First-principles data

At the DFT (r2SCAN) level, YbSnP<sub>2</sub>O<sub>8</sub> (C2/c, no. 15) shows a V/N of 12.6 A^3/atom.
At the hybrid DFT (HSE06) level, Zn<sub>5</sub>Rb<sub>2</sub>As<sub>4</sub> (Cmcm, no. 63) shows a computed smallest valence-to-conduction band separation at the same k-point of 1.43 eV.
At the DFT (r2SCAN) level, ZnHgMg<sub>2</sub>S<sub>4</sub> (I-42m, no. 121) shows a V/N of 22.6 A^3/atom.
At the DFT (r2SCAN) level, Sc4CoAs (Pnma) shows an orbital-resolved DOS at E<sub>F</sub> for Sc 3d (eV⁻¹ per Sc atom) of 0.49, an orbital-resolved DOS at E<sub>F</sub> for Co 3d (eV⁻¹ per Co atom) of 0.28, an orbital-resolved DOS at E<sub>F</sub> for As 4s (eV⁻¹ per As atom) of 0.004 and an orbital-resolved DOS at E<sub>F</sub> for As 4p (eV⁻¹ per As atom) of 0.028.
According to r2SCAN+rVV10, MgBeSn2As4 (I-4) has a lattice thermal conductivity κ<sub>a</sub> at 300 K from r2SCAN BTE calculations of 16.42 W/m·K, a r2SCAN lattice thermal conductivity κ<sub>L</sub> in the b direction at 300 K from the phonon Boltzmann equation of 16.42 W/m·K, a lattice contribution to the c-axis thermal conductivity at 300 K from Boltzmann transport theory at the r2SCAN level of 14.98 W/m·K, a phonon MFP at 50% of cumulative κ<sub>L</sub> at 300 K from the Boltzmann transport equation with r2SCAN of 212.3 nm, an isotope-pure κ<sub>ph</sub> at T = 300 K, averaged over directions (BTE, r2SCAN) of 16.55 W/m·K and a fractional four-phonon contribution to the inverse lifetime of heat-carrying phonons at 300 K from Boltzmann transport theory at the r2SCAN level of 9.5 %.
At the DFT (r2SCAN) level, SnPtSe (P2<sub>1</sub>3, no. 198) shows a static ε<sub>r</sub> of 29.0.
According to r2SCAN+rVV10, Bi<sub>3</sub>Te<sub>2</sub>S (P-3m1, no. 164) has a √⟨u²⟩ per Cartesian component for Bi at 298 K of 0.126 Å, a √⟨u²⟩ per Cartesian component for Te at 298 K of 0.105 Å and a √⟨u²⟩ per Cartesian component for S at 298 K of 0.115 Å.
According to r2SCAN shifted to the HSE06 gap, NpLa<sub>3</sub>O<sub>7</sub> (P-1, no. 2) has a refractive index extrapolated to infinite wavelength of 1.99, an optical dielectric constant of 3.94, a refractive index at a wavelength of 589 nm of 2.02, a Δn (long-wavelength limit) of 0.064, a refractive-index anisotropy at 589 nm of 0.061 and an Abbe number of 36.
At the r2SCAN+rVV10 level, ScTe<sub>2</sub> (Immm, no. 71) shows a Sc 3d electron count per atom (filled states) of 1.8, an occupied Sc 3d band center relative to the Fermi level of -2.02 eV, a Te 5s electron count per atom (filled states) of 1.8, an occupied Te 5s band center relative to the Fermi level of -10.96 eV, a Te 5p electron count per atom (filled states) of 4.4 and an occupied Te 5p band center relative to the Fermi level of -2.59 eV.
At the r2SCAN+rVV10 with HSE06 band edges level, the monoclinic Al<sub>2</sub>O<sub>3</sub>(100)/tetragonal MgSiAs<sub>2</sub>(100) heterojunction shows a barrier height for holes going from Al<sub>2</sub>O<sub>3</sub> to MgSiAs<sub>2</sub> of -4.21 eV and a barrier height for electrons going from MgSiAs<sub>2</sub> to Al<sub>2</sub>O<sub>3</sub> of 0.67 eV.
According to DFT (r2SCAN), Ca2PtGa6 (P-3m1) has a ρλ along the worst axis of 16.2 ×10⁻¹⁶ Ω m².
At the DFT (r2SCAN) level, the (001) surface of TeSeO4 (Ima2) shows a specific surface energy of 0.41 J m⁻².
At the r2SCAN+U level, MnMg<sub>4</sub>O<sub>5</sub> (C2/m, no. 12) shows a valence-band separation E<sub>v1</sub> − E<sub>v2</sub> within the VBM spin channel of 0.05 eV.
At the r2SCAN with HSE06's shift level, amorphous Ta64Mg36 oxide (remark: a learned potential made the glass) shows a computed E<sub>Tauc</sub> of 4.838 eV and a refractive index (633 nm) of 1.985.
At the r2SCAN+U level, FeTlCs<sub>2</sub>F<sub>6</sub> (Fm-3m, no. 225) shows a mean Bader charge on cesium atoms of 0.92 e, a mean Bader charge on thallium atoms of 0.88 e, a mean Bader charge on iron atoms of 2.12 e and a mean Bader charge on fluorine atoms of -0.81 e.
At the r2SCAN+rVV10 level, NpCu<sub>2</sub>Ra<sub>2</sub>Se<sub>5</sub> (C2/m, no. 12) shows a V/N of 26.9 A^3/atom.
At the DFT (r2SCAN) level, a neutral aluminum-site vacancy in AlTi<sub>4</sub>GeC<sub>2</sub> (P-6m2, no. 187) (32-atom supercell, referenced to the pure elements) shows an E<sub>f</sub> of 3.15 eV.
According to r2SCAN+rVV10, La<sub>4</sub>PTe<sub>3</sub> (R-3m, no. 166) has an orbital-resolved DOS at E<sub>F</sub> for La 5d (eV⁻¹ per La atom) of 0.73, an orbital-resolved DOS at E<sub>F</sub> for La 4f (eV⁻¹ per La atom) of 0.14, an orbital-resolved DOS at E<sub>F</sub> for P 3p (eV⁻¹ per P atom) of 0.058, an orbital-resolved DOS at E<sub>F</sub> for Te 5s (eV⁻¹ per Te atom) of 0.003 and an orbital-resolved DOS at E<sub>F</sub> for Te 5p (eV⁻¹ per Te atom) of 0.069.
At the DFT (r2SCAN) level, BaSO<sub>3</sub> (P2<sub>1</sub>/m, no. 11) shows a Ba 5p electron count per atom (filled states) of 6.0, a centre of gravity of the occupied Ba 5p states with respect to the top of the valence band of -11.08 eV, a S 3p electron count per atom (filled states) of 2.1, a centre of gravity of the occupied S 3p states with respect to the top of the valence band of -5.31 eV, an O 2p electron count per atom (filled states) of 5.0 and a centre of gravity of the occupied O 2p states with respect to the top of the valence band of -3.38 eV.
According to r2SCAN + spin-orbit coupling, KBeGaBr4 (P21/m) has a valence-band spin splitting of 0.00 meV, a VB spin-splitting coefficient α of 0.00 eV Å, a spin splitting of the conduction band of 0.00 meV and a linear spin-splitting coefficient of the conduction band of 0.00 eV Å.
According to r2SCAN+rVV10 with HSE06 band edges, Fm-3m YB12(110) on Cmc21 Si2N2O(110) (remark: this method failed a lab check: a barrier's change between two metals on one substrate) has an electron barrier height of 3.10 eV and a hole barrier height of 3.55 eV.
According to r2SCAN+rVV10, AgLiRbBr<sub>3</sub> (P2<sub>1</sub>/m, no. 11) has a b-axis hole mass m<sub>h</sub>,b of 1.2 mₑ and a hole mass 9° off the bc-plane normal of 30 mₑ.
At the DFT (r2SCAN) level, NaI3O8 (P-4) shows a 298 K rms displacement ⟨u_c²⟩^(1/2) of sodium atoms of 0.168 Å, a u<sub>rms</sub>,⊥c(Na, 298 K) of 0.143 Å, a 298 K rms displacement ⟨u_c²⟩^(1/2) of iodine atoms of 0.108 Å, a u<sub>rms</sub>,⊥c(I, 298 K) of 0.112 Å, a 298 K rms displacement ⟨u_c²⟩^(1/2) of oxygen atoms of 0.146 Å and a u<sub>rms</sub>,⊥c(O, 298 K) of 0.146 Å.
At the DFT (r2SCAN) level, GeS<sub>2</sub>O<sub>8</sub> (R3, no. 146) shows a stiffness matrix element C<sub>15</sub> of -1.1 GPa.